| crystal | space group | system | functional | remark | result |
|---|---|---|---|---|---|
| AgBaP | P6₃/mmc | - | PET-OMAD-S (machine-learned potential) | - | bulk modulus 53 GPa |
| Zn₂AuCuMg₂Sc₂ | P-4m2 | - | DFT-r2SCAN | - | plasma frequency 5.11 eV; rms Fermi velocity 5.93 ×10⁵ m/s; resistivity times mean free path 12.0 ×10⁻¹⁶ Ω m²; lowest plasma frequency 4.98 eV; highest plasma frequency 5.18 eV; resistivity times mean free path along best axis 11.7 ×10⁻¹⁶ Ω m² |
| SrMn2Sb2 | P-3m1 | +2% biaxial strain in the (0001) plane | DFT-r2SCAN | not the ground state; doubtful: it relaxed to a cell whose proportions differ from the given one's by over 8% | lowest optical phonon at the zone centre (negative if imaginary) 60.13 cm⁻¹ |
| single-layer WSe₂ supported on Hf(0001) | - | - | r2SCAN+rVV10 | - | unrelaxed work of separation 1.32 J/m²; spacing 2.52 Å; work function of the contact 4.58 eV; change of vacuum level on adding the sheet -0.369 eV |
| amorphous Zn0.9Y0.1O1.05 on InAlAs2 | - | - | r2SCAN with hybrid band edges | a learned potential made the glass; this method failed its lab check | electron barrier -0.605 eV; hole barrier 2.457 eV |
| Ti₇Ge | Pm-3 | on the lattice of V7Ge | DFT-PBEsol | - | density of states within about 0.2 eV of the Fermi level 1.404 states/eV per atom |
| NpPbF₆ | Fm-3m | - | r2SCAN+U | - | site moments (Np) 2.59 μB |
| Al₂ZrSi | I4/mmm | - | TM | - | density of states within about 0.2 eV of the Fermi level 0.420 states/eV per atom; mean Fermi velocity 5.142 10⁵ m/s; Drude plasma energy (mean over directions) 4.812 eV; Drude plasma energy (in the basal plane) 4.474 eV; Drude plasma energy (along c) 5.424 eV; resistivity times mean free path, ρλ (mean over directions) 12.61 10⁻¹⁶ Ω m² |
| cubic GaSb(110)/tetragonal CdZnTe₂(100) [zincblende (110)] interface, fit 2 | - | - | r2SCAN+rVV10 with dielectric-dependent hybrid r2SCAN band edges | not checked against measurements | valence offset (film less substrate) 0.86 eV; conduction offset (film less substrate) -0.37 eV |
| PdNi₄Sc₅ | P4/mmm | - | DFT-r2SCAN | - | permittivity at 633 nm (ε1) -1.8; permittivity at 633 nm (ε2) 6.6 |
| ScNaP₂S₆ | Fdd2 | at 300 K | DFT-r2SCAN | - | lattice thermal conductivity (a) 0.71 W/(m K); lattice thermal conductivity (b) 1.2 W/(m K); lattice thermal conductivity (c) 1.6 W/(m K) |
| AlScCaSiO₆ | C2 | - | DFT-r2SCAN | signs depend on the cell's orientation | piezoelectric strain coefficient (d14) -2.4 pC/N; piezoelectric strain coefficient (d16) 1.5 pC/N; piezoelectric strain coefficient (d21) 0.0 pC/N; piezoelectric strain coefficient (d22) -0.2 pC/N; piezoelectric strain coefficient (d23) 0.7 pC/N; piezoelectric strain coefficient (d25) -1.9 pC/N |
| GaMnSr₂O₅ | Ima2 | - | r2SCAN+U shifted to the HSE06 gap | - | refractive index at 589 nm (along a) 1.92; refractive index at 589 nm (along b) 2.05; refractive index at 589 nm (along c) 2.02 |
| Hf4InGa | C2/m | - | PET-OMat-S (machine-learned potential) | - | lowest optical phonon at the zone centre (negative if imaginary) 29.84 cm⁻¹ |
| CuO₂F₃ | P2/m | - | r2SCAN+rVV10 | - | energy of formation -1.13 eV per atom |
| Mn₂Zr | R-3m | - | DFT-r2SCAN | - | states at the Fermi level per eV per atom of its element (Zr 4d) 0.81; states at the Fermi level per eV per atom of its element (Mn 3d) 0.55 |